Computed values

| Compound | Space group | Theory | Lowest optical vibration at Γ [cm⁻¹] | Highest vibration at Γ, without the longitudinal shift [cm⁻¹] |
|---|---|---|---|---|
| Mg$_{24}$CrV$_5$O$_{30}$ | No. 2 | r²SCAN+U | 143 | 654 |